First-principles data

Crystal	Symmetry	System	Method	Remark	Result	measured
SrPt$_{3}$As	P4mm	-	DFT (r2SCAN)	-	(ρλ)_max (worst transport axis) 15.2 ×10⁻¹⁶ Ω m²	-
chalcopyrite CuInTe$_{2}$ (001)/cubic CdSe (100) junction, coincidence cell 2	-	-	r2SCAN+rVV10 with dielectric-dependent hybrid r2SCAN band edges	not checked against measurements	valence-band offset (film minus the substrate) 1.43 eV; conduction-band offset (film minus the substrate) 0.46 eV	-
Fd-3m Gd2Ti2O7(100) on Fm-3m SrO(100)	-	-	r2SCAN+rVV10	-	work per unit area to separate the interface into two free surfaces 1.23 J m-2; smallest cross-interface atomic separation 2.02 angstrom; interface dipole barrier 3.39 eV	-
KOsBr$_{6}$	R$\bar{3}$m	at a pressure of 1 GPa	DFT-PBEsol	-	total magnetic moment per atom 0.4 μB/atom	-
PbFeO(BO$_{3}$)	Pnma	-	PBE+D3	D3 may have made this false; in its own antiferromagnetic order	total magnetic moment per atom 0.0 μB/atom	-
BaCeI4	C2/c	-	r2SCAN+U	-	bulk elastic modulus 20 GPa	-
In3GaSe3S	Cm	+0.5% uniaxial strain along [001]	SevenNet-0+D3(BJ) (machine-learned potential)	-	strain energy 0.116 meV per atom; axial stress under uniaxial loading (tensile positive) 0.273 GPa	-
Hf$_{3}$TiSe$_{5}$Te$_{3}$	P3m1	at a pressure of 8 GPa	rVV10	-	lowest Γ-point phonon frequency excluding acoustic modes (imaginary reported as negative) 26.58 cm-1	-
Fe$_{2}$PSe$_{3}$	Pm	-	hybrid DFT (HSE06)	-	theoretical band gap E$_{g}$ 0.5 eV	-
Fe(AsF$_{3}$)$_{2}$(AsF$_{6}$)$_{2}$	P2$_{1}$/c	-	r2SCAN+U+rVV10	-	width of the fully spin-polarized energy window below the VBM 1.85 eV; spin splitting between the conduction band edges 0.18 eV	-
NaIrPbH$_{6}$	F$\bar{4}$3m	-	DFT (r2SCAN)	-	E above hull 0.0 meV per atom; E$_{coh}$ 3.00 eV atom⁻¹; mass per unit volume 6.94 g/cm3; ΔH$_{f}$ (incl. SOC) -0.186 eV atom⁻¹	-
Cu2HgSiS4	I-42m	-	r2SCAN+rVV10	-	mass per unit volume 5.30 g/cm3; formation energy ΔE$_{cp}$ relative to the most competing phases -5 meV per atom; E$_{coh}$ 3.76 eV atom⁻¹	Cu2HgSiS4 (wurtz-stannite, Pmn21): density = 5.218 g/cm³ (300 K, X-ray)
Ta2CB	P-3m1	-	hybrid DFT (HSE06)	-	DOS near E$_{F}$ (about ±0.2 eV) 0.365 states/eV per atom	-
Bi (0001) bonded to B-ended ScB$_{2}$ (0001)	-	-	r2SCAN+rVV10	-	reversible work per unit area to separate the interface into two free surfaces 1.45 J m-2; contact angle 0 deg; interfacial distance 2.02 angstrom	-
CaBi$_{4}$O$_{9}$	P2/c	hole carriers	HSE06 + spin-orbit coupling	-	thermoelectric power at 600 K and a carrier density of 1e+18 cm⁻³ 732 μV/K; thermoelectric power at 600 K and a carrier density of 1e+19 cm⁻³ 534 μV/K; thermoelectric power at 600 K and a carrier density of 1e+20 cm⁻³ 337 μV/K; thermoelectric power at 600 K and a carrier density of 1e+21 cm⁻³ 150 μV/K	-
ThNI	P4/nmm	(001) surface plane, I termination above Th, from the bulk band edges	hybrid DFT (HSE06)	-	surface ionization potential 6.5 eV	-